DFT results

HSE06@PBE predicts that trigonal K2PtC2 (space group P-3m1) has a calculated lowest direct bandgap of 1.669 eV.